CaGe$_2$O$_7$Pu [C2, monoclinic] by r2SCAN+U -> principal component of the electric field gradient at the calcium site 4.21 ×10²¹ V/m², asymmetry parameter of the electric field gradient at Ca 0.39, size of the Ca NMR quadrupolar coupling C$_Q$ 4.15 MHz, highest NQR transition frequency for Ca 0.876 MHz, principal component of the electric field gradient at the germanium site 5.49 ×10²¹ V/m², asymmetry parameter of the electric field gradient at Ge 0.30
C10H18O6Zn [P21/c] by r2SCAN+rVV10 -> principal component of the electric field gradient at the zinc site 4.11 ×10²¹ V/m², asymmetry parameter of the electric field gradient at Zn 0.95, size of the Zn NMR quadrupolar coupling C$_Q$ 12.1 MHz, highest NQR transition frequency for Zn 3.23 MHz
FePt$_4$ [I4/m, tetragonal] by r2SCAN meta-GGA -> principal component of the electric field gradient at the iron site 0.34 ×10²¹ V/m², asymmetry parameter of the electric field gradient at Fe 0.00
Rh$_2$Yb [Fd-3m, cubic] by r2SCAN meta-GGA -> principal component of the electric field gradient at the rhodium site -3.06 ×10²¹ V/m², asymmetry parameter of the electric field gradient at Rh 0.07